First-principles data

We ran r²SCAN, quasi-harmonic to first order, at constant pressure, with the electrons' part, if any on cubic zirconium(IV) carbide (ZrC) and found that its heat capacity at constant pressure at 300 K by r2SCAN is 38.4 J/(mol K). Experiment gives it a heat capacity of 37.9 J/(mol K) (298 K).